When BiAlRhO₆ (#163) is calculated with r2SCAN, the mean-field transition temperature TMF is 185 K, the Curie-Weiss temperature θCW is 185 K and the bandwidth of the spin-wave dispersion is 138 meV.